[HSE06] trigonal AgYTe2(10-12) slab (P3m1), outermost layer Te, subsurface Y, from the bulk band edges: VBM depth below vacuum = 5.35 eV
[PBEsol] orthorhombic Cu2GeSe3(1 0 0) slab (Cmc21), film thickness 17.5 Å: VBM depth below vacuum = 4.64 eV
[HSE06] CuGaSiSe4 (I-4), (110) surface, ending in SiSe2 over CuGaSe2, from the bulk band edges: VBM depth below vacuum = 6.29 eV
[r2SCAN] rhombohedral ZnYPO(10-14) slab (R-3m), outermost layer ZnO, subsurface P, from the bulk band edges: VBM depth below vacuum = 4.25 eV
[r2SCAN] rhombohedral Sr6YGaB6O18(11-20) slab (R-3), outermost layer SrO, subsurface Sr, from the bulk band edges: VBM depth below vacuum = 4.34 eV
[r2SCAN] monoclinic SnRhS(1 0 0) slab (P21/c), outermost layer S, subsurface Rh, from the bulk band edges: VBM depth below vacuum = 5.26 eV
[HSE06] Zr2Ni2GaBi (I-42d), (101) surface, ending in Ni over ZrBi, Ni and ZrGa, from the bulk band edges: VBM depth below vacuum = 4.26 eV
[HSEsol] AgBr, (110) thin film, around 14 angstroms thick, outermost silver swapped out for rubidium: VBM depth below vacuum = 2.83 eV
[EV93] WSTe, neutral W-on-Te antisite in a sheet, 48-atom cell (remark: doubtful): VBM depth below vacuum = 4.60 eV
[r2SCAN+rVV10] CdVO3 (Pnma), (011) surface: VBM depth below vacuum = 4.83 eV
[r2SCAN] trigonal Ca2BaO3(10-12) slab (P-3m1): VBM depth below vacuum = 3.72 eV
[r2SCAN+rVV10] tetragonal WSrO4(1 0 0) slab (I41/amd): VBM depth below vacuum = 7.70 eV
[r2SCAN+rVV10] cubic TlK2AsTe3(1 0 0) slab (P213): VBM depth below vacuum = 4.33 eV
[r2SCAN] hexagonal InSrAsO(11-20) slab (P63mc), outermost layer InSrAsO, subsurface InSrAsO, from the bulk band edges: VBM depth below vacuum = 4.37 eV
[HSE06] monoclinic CuTi2O10P2(1 0 0) slab (P21/c), outermost layer a half layer of Cu, subsurface O, from the bulk band edges: VBM depth below vacuum = 8.76 eV
[r2SCAN] BiScO3 (R3c), (10-10) surface, ending in O over O and BiSc, from the bulk band edges: VBM depth below vacuum = 6.00 eV